Computed values

With r2SCAN, we obtain for intermetallic LaPt<sub>2</sub>GaAl in P4/nmm a colour CIELAB (L*) of 78, a colour CIELAB (a*) of 4 and a colour CIELAB (C*) of 6.

With r2SCAN, we obtain for intermetallic Mg<sub>3</sub>AgIn<sub>12</sub> in P4/mmm a colour CIELAB (L*) of 96, a colour CIELAB (a*) of 0.00, a colour CIELAB (b*) of 0.00 and a colour CIELAB (C*) of 0.00.

Calculations on La5Pb3As in P63/mcm with r2SCAN yield a colour CIELAB (L*) of 74, a colour CIELAB (a*) of -1, a colour CIELAB (b*) of 5 and a colour CIELAB (C*) of 5.

With r2SCAN, we obtain for intermetallic RhZn<sub>2</sub>In in I-4m2 a colour CIELAB (L*) of 74, a colour CIELAB (a*) of 0.00, a colour CIELAB (b*) of -2 and a colour CIELAB (C*) of 2.

Calculations on intermetallic Mg<sub>3</sub>Ag<sub>5</sub>Sn in P6<sub>3</sub>/mcm with r2SCAN yield a colour CIELAB (L*) of 90, a colour CIELAB (a*) of 0.00, a colour CIELAB (b*) of 1 and a colour CIELAB (C*) of 1.

Calculations on intermetallic Sr<sub>2</sub>NiPdGa<sub>4</sub> in Amm2 with r2SCAN yield a colour CIELAB (L*) of 74, a colour CIELAB (a*) of 6, a colour CIELAB (b*) of 5 and a colour CIELAB (C*) of 8.

With r2SCAN, we obtain for La2PdPt3As4 in P-4m2 a colour CIELAB (L*) of 73, a colour CIELAB (a*) of -1, a colour CIELAB (b*) of -1 and a colour CIELAB (C*) of 2.

With r2SCAN, we obtain for SnCa<sub>7</sub>Ge<sub>2</sub>N<sub>2</sub> in Cmmm a colour CIELAB (L*) of 67, a colour CIELAB (a*) of 0.00, a colour CIELAB (b*) of -1 and a colour CIELAB (C*) of 1.